| crystal | space group | system | theory | result |
|---|---|---|---|---|
| LiGeBO4 | I-4 | - | DFT-r2SCAN | E_form -2.3 eV/atom |
| Sr9Ca17PbO27 | R3m | (01-12) facet | DFT-r2SCAN | surface energy 0.6 J m⁻² |
| Ca2InRuO6 | P21/c | T = 300 K | DFT-r2SCAN | cubic anharmonicity of the forces at classical thermal amplitudes as a percentage of the harmonic term 16; 100 × τ_4ph⁻¹/τ_total⁻¹ for heat-carrying modes 10; percentage of lattice thermal conductivity from wave-like tunnelling 11 |
| KBaSc2O6 | P4/mmm | - | DFT-PBEsol | frequency of the lowest Γ-point optical mode (negative values denote imaginary frequencies) 102.2 1/cm; phonon resistivity ρ_ph perpendicular to c at T = 300 K 49.08 μΩ cm; ρ_ph(300 K) along c 63.57 μΩ cm; electron-phonon interaction constant lambda 0.411; electron MFP at 300 K 2.542 nm |
| Sr2NiZn3 | Pmm2 | - | DFT-r2SCAN | Ni-site V_zz 2.03 ×10²¹ V/m²; EFG asymmetry parameter η at the Ni site 0.28; Ni quadrupolar coupling constant C_Q (absolute value) 7.95 MHz; position of the highest-frequency peak in the nickel NQR spectrum 4.03 MHz |
| MgLaPd2Ga | I-4m2 | substitutional Si impurity at the Ga site, 1 in every 5 substituted | DFT-r2SCAN | lattice constant a 4.174 Å; unit-cell parameter c 11.67 Å; average distance from the dopant site to its 8 nearest neighbors 2.727 Å; volume change per atom -0.521 % |
| LaRhAgGa2 | P4/nmm | - | DFT-r2SCAN | abs. cross section per particle volume (small sphere in water, 400–700 nm) 20 μm²/μm³; abs. cross section per particle volume (small sphere in water, 700–1350 nm) 5.6 μm²/μm³ |
| PbCdSTe | R3m | - | M06-2X | calculated minimum direct energy gap 3.502 eV |
| V2Mn | I4/mmm | - | DFT (LDA) | atomic volume 12 Å³ per atom |
| Sr2CaWO6 | P21/c | electrons | r2SCAN + SOC | Seebeck coefficient at 900 K and a carrier concentration of 1e+18 cm⁻³ -764 μV K⁻¹; Seebeck coefficient at 900 K and a carrier concentration of 1e+19 cm⁻³ -566 μV K⁻¹; Seebeck coefficient at 900 K and a carrier concentration of 1e+20 cm⁻³ -369 μV K⁻¹; Seebeck coefficient at 900 K and a carrier concentration of 1e+21 cm⁻³ -182 μV K⁻¹ |
| LiCa2C3H | P4/mbm | C vacancy, site 2d at 0 0.5 0 | r2SCAN with HSE06 band edges | E(2+/+) - E_VBM 0.96 eV; E_CBM - E(2+/+) 1.04 eV; E(+/0) - E_VBM 1.12 eV; donor ionization energy (+/0) 0.87 eV; acceptor ionization energy (0/-) 1.58 eV; E_CBM - E(0/-) 0.42 eV |
| AgCuAl2Se4 | I-42m | - | DFT (LDA) | m_h* (harmonic average over directions) 0.237 m0 |
| Cs3La2ScSe6 | C2/m | - | r2SCAN+rVV10 | calculated smallest direct gap 2.43 eV |
| Zr3Pt2NiSi3 | P3m1 | - | DFT-r2SCAN | m_h* (harmonic average over directions) 0.615 m0; Voigt–Reuss–Hill shear modulus 73.62 GPa; Hill Young's modulus E_H 191.8 GPa; elastic constant C11 260.5 GPa; elastic constant C12 115.3 GPa |
| Y2Mo4O15 | P21/c | (100) facet, top layer half a plane of O, then O and MoO, from the bulk band edges | DFT-r2SCAN | surface electron affinity (EA) 5.0 eV |
| Dy3Ga2 | I4/mcm | - | DFT-r2SCAN | energy above hull (E_hull) 0.0 meV per atom; volumetric mass density 8.40 g/cc |